Simulation summary

compound	symmetry	case	functional	remark	result
orthorhombic TiO(SO<sub>4</sub>)·H<sub>2</sub>O	P2<sub>1</sub>2<sub>1</sub>2<sub>1</sub>	-	r²SCAN	without LO-TO splitting	highest zone-center phonon frequency 3579 cm-1
monoclinic PdGa<sub>2</sub>Sn	P2<sub>1</sub>/m	119Sn Mössbauer effect	r²SCAN	-	isomer shift against CaSnO3 or SnO2 (Sn) 2.37 mm/s; quadrupole splitting (Sn) 0.87 mm/s; field gradient Vzz (Sn) -10.1 ×10²¹ V/m²; field gradient's asymmetry (Sn) 0.48